r2SCAN meta-GGA predicts that HfMn2Ge2 (No. 139) has a Fermi-level density of states of 0.46 per eV per atom. DD-RSH-CAM gives F on Te's site in zinc-blende CdTe (F-43m) an ε(1+/1-) − Ev of 1.57 eV and an Ec − ε(1+/1-) of 0.40 eV. r²SCAN shifted to the HSE06 gap predicts that AcBeAlO4 (I-4) has a refractive index n (λ → ∞) of 1.75, an electronic dielectric constant of 3.08, a real part of the complex refractive index at 589 nm of 1.77, a long-wavelength Δn of 0.007, a birefringence Δn at 589 nm of 0.007 and an Abbe number of 58. r2SCAN meta-GGA predicts that Sr3Au2Ga4 (No. 12) has a DOS(EF) (with SOC) of 0.48 per eV per atom. r2SCAN meta-GGA gives Ni3Al2B2 (No. 65) a Re(ε) at 633 nm of 3.0 and an imaginary part of the dielectric function at 633 nm of 11. r²SCAN+rVV10 predicts that La4CSe2S (No. 10) has a compression modulus of 83 GPa. HSE06+D3 predicts that PbBi2Te4 (No. 166) has a computed minimum vertical gap between the valence and conduction bands of 0.77 eV, a ρ of 8.28 g/cm³ and a signed distance to the hull of all other phases (positive above) of 2 meV atom⁻¹. Measurements on it find a density of 7.93 g/cm³ (trigonal, X-ray density). DFT-LDA gives Fe3Co4Ge (P4/mmm) a total magnetic moment per atom of 1.78 μ_B/atom. r2SCAN meta-GGA gives SrMg2O3 (P-3m1) an ε∞ (r2SCAN) of 3.41. r2SCAN meta-GGA gives Sr2Pt2Al (No. 15) a ρλ figure of merit along the worst transport axis of 68.5 ×10⁻¹⁶ Ω m². r²SCAN+rVV10 gives CH6Cl6N3Sb (P21/c) a heat of formation of -0.67 eV/atom. r²SCAN+rVV10 predicts that Sb2SeBr (No. 166) has a band center ε_4p − E_VBM of occupied Br states of -3.71 eV. r²SCAN+rVV10 with HSE06 band edges gives N_O in Bi3B5O12 (No. 62) (Wyckoff position 4c at (0.28, 0.25, 0.55)) a number of unpaired electrons in the +3 charge state of 0.00, a number of unpaired electrons in the +2 charge state of 1, a number of unpaired electrons in the +1 charge state of 0.00 and a number of unpaired electrons in the -1 charge state of 0.00. HSE06 hybrid DFT predicts that KCd4As3 (No. 166) has a computed minimum vertical gap between the valence and conduction bands of 0.08 eV and a computed Eg (with SOC) of 0.00 eV. r2SCAN meta-GGA predicts that GaSi23 (111) (No. 223) (remark: on the Si side of (111), next to Si) has an adsorption energy ΔE_ads of H2 dissociated into neighboring fragments, calculated with r2SCAN of -2.14 eV. r2SCAN meta-GGA gives a dilute Sb solute in kotulskite (PdTe) (P63/mmc) (remark: it replaces Te; with a chemical potential of -0.25 eV for the replaced atom) a solution energy relative to the elemental solute of -0.44 eV.